Calculated properties

Calculations on Mn2SnPb3 in Fmm2 with PET-OMat-S (machine-learned potential) yield a cell volume V of 553.3 Å³ and a number of formula units Z of 4.
Calculations on Ba3PbO4 in Cmmm with DFT (LDA) yield a unit cell volume (16 atoms) of 307.0 Å³ and a volume per atom of 19.19 Å³.
Calculations on Fe2PtNi in Pmmm with vdW-DF-cx yield a unit cell volume of 49.22 Å³, a number of atoms in the cell of 4 and a volume per atom of 12.30 Å³.
With DFT-r2SCAN, we obtain for MgYZn in P-62m a cell volume V of 203.3 Å³ and a number of formula units Z of 3.